Simulation summary

| Compound | Symmetry | Case | Method | Result |
|---|---|---|---|---|
| B2 W3(1 0 0) surface | P4/mbm | top layer W, then B | r2SCAN meta-GGA | outward relaxation of surface W atoms relative to the slab center -0.21 Å |
| CaWF5 | C2/c | (11-2) surface, ending in 2 F over F | r2SCAN+U | outward relaxation of surface F atoms relative to the slab center -0.07 Å |
| F6 In2 Si1(0 1 3) surface | Fmmm | top layer In, then F, F and SiF₂ | r2SCAN+rVV10 | outward relaxation of surface In atoms relative to the slab center -0.12 Å |
| NiPtIrO6 | P-31c | (0001) surface, ending in half a plane of Ni over 3 O | r2SCAN meta-GGA | outward relaxation of surface Ni atoms relative to the slab center -0.59 Å |
| Se2 Si1(1 1 0) surface | P2₁/c | top layer Se, then Se and Se2 Si1 | r2SCAN+rVV10 | outward relaxation of surface Se atoms relative to the slab center 0.70 Å |
| LaPd2SbP | P4/nmm | (001) surface, ending in half a plane of Pd over Sb | r2SCAN meta-GGA | outward relaxation of surface Pd atoms relative to the slab center -0.56 Å |
| monoclinic GeP(2 0 -1) surface | - | top layer P, then 2 P | r2SCAN+rVV10 | outward relaxation of surface P atoms relative to the slab center -0.01 Å |
| Cs2 N4 Ni1 O12(0 0 1) surface | P-1 | top layer O, then O and CsN | r2SCAN+U | outward relaxation of surface O atoms relative to the slab center -0.03 Å |
| Sm1 Te2(1 0 0) surface | P4/nmm | top layer Sm1 Te2, then Sm1 Te2 | r2SCAN+rVV10 | outward relaxation of surface Sm atoms relative to the slab center -0.39 Å |
| Ca19 Sr1(1 1 5) surface | P4/mmm | top layer Ca19 Sr1, then Ca19 Sr1 | r2SCAN meta-GGA | outward relaxation of surface Ca atoms relative to the slab center -0.08 Å; outward relaxation of surface Sr atoms relative to the slab center 0.15 Å |
| Ge3 Y2(0 1 0) surface | Immm | top layer Ge, then Y₂Ge | r2SCAN meta-GGA | outward relaxation of surface Ge atoms relative to the slab center -0.05 Å |
| As4 Cd2 Sn1(1 0 1) surface | Pnma | top layer Cd₂As, then As | r2SCAN+rVV10 | outward relaxation of surface As atoms relative to the slab center 0.11 Å; outward relaxation of surface Cd atoms relative to the slab center -1.01 Å |
| Ca10Al6Ge9 | R-3m | (01-12) surface, ending in Al over Ge | r2SCAN meta-GGA | outward relaxation of surface Al atoms relative to the slab center -0.26 Å |
| SrCu2(BO3)2 | I-42m | (001) surface, ending in half a plane of Sr over CuO | r2SCAN meta-GGA | outward relaxation of surface Sr atoms relative to the slab center -0.23 Å |
| Ir1 O3(10-11) surface | P6₃22 | top layer half a layer of O, then O, O and Ir | r2SCAN meta-GGA | outward relaxation of surface O atoms relative to the slab center 0.01 Å |
| antiperovskite Na₃OCl(2 1 0) surface | - | top layer half a layer of NaCl, then Na₂O | r2SCAN meta-GGA | outward relaxation of surface Na atoms relative to the slab center -0.23 Å; outward relaxation of surface Cl atoms relative to the slab center -0.28 Å |